Sr2SiSe4 (Ama2) / r2SCAN+rVV10 (remark: without LO-TO splitting) / ω<sub>max</sub>(Γ): 428 cm⁻¹
a-Al<sub>0.51</sub>Ti<sub>0.36</sub>Hf<sub>0.13</sub>O<sub>1.745</sub> / r2SCAN with HSE06's shift (remark: a learned potential made the glass) / calculated Tauc bandgap E<sub>g</sub>: 4.290 eV / RI at 633 nm: 1.999